Simulation summary

Task: estimate the r2SCAN+rVV10 result for monoclinic ScYTe3 (C2/c).
Answer: calculated band gap 0.5 eV

Q: What does r2SCAN+rVV10 give for Pnnm FeSe2(001) deposited on P2_12_12_1 BaSiO3(001)?
A: The work of separation is 0.987 J/m², the shortest distance across is 2.03 Å and the interface dipole is 2.43 eV.